compound & space group & method & result \\
\hline
Pd$_2$In$_3$ & P-3m1 & DFT-PBE & cell volume V 103.4 Å³; number of formula units Z 1 \\
MgZnSi2P4 & I-4 & r2SCAN+rVV10 & cell volume (16 atoms) 316.3 Å³ \\
Sr$_2$RuPbO$_6$ & I4/m & DFT-PBEsol & unit cell volume 275.4 Å³; number of atoms in the cell 20 \\
Ca$_2$Ni$_2$SiO$_7$ & P-42$_1$m & PBE+U & conventional cell volume (Z = 2) 313.0 Å³ \\
TiO$_2$ (anatase) & - & PET-OMat-S+D3(BJ) (machine-learned potential) & unit cell volume 137.9 Å³; number of formula units Z 4 \\
NiVO$_4$ & P2/c & SevenNet-l3i5 (machine-learned potential) & cell volume (Z = 2) 122.1 Å³ \\
inverse perovskite LiBaF$_3$ & - & DFT-HSE06 & unit cell volume (5 atoms) 63.80 Å³; volume per atom 12.76 Å³ \\
Al3PAs2 & I-4m2 & PET-OMAD-S (machine-learned potential) & cell volume 264.5 Å³; number of atoms in the cell 12; volume per atom 22.04 Å³ \\
Cu$_2$ZnSiTe$_2$Se$_2$ & C2 & DFT-r2SCAN & volume of the conventional unit cell 380.0 Å³; number of formula units Z 2; volume per atom 23.75 Å³ \\
CsCl-type YCu & - & DFT-r2SCAN & unit cell volume (Z = 1) 41.54 Å³ \\
CsAsH & C2/m & r2SCAN+rVV10 & unit cell volume (Z = 4) 332.3 Å³; volume per atom 27.69 Å³ \\
AuB$_4$ & R-3m & DFT-r2SCAN & unit-cell volume (hexagonal axes) 131.9 Å³; number of atoms in the cell 15 \\